DFT results

InGa2NpCl6 (No. 146) / r²SCAN+rVV10 / effective density of states for holes at T = 300 K: 7.6e+20 per cm³ / VB1–VB2 splitting in the spin channel of the VBM: 0.10 eV / depth of the opposite-spin valence-band top below the VBM: 1.00 eV
Pd4Pt2Cu3 (No. 12) / r2SCAN meta-GGA / worst-axis resistivity scaling figure of merit ρ0 × λ: 13.7 ×10⁻¹⁶ Ω m²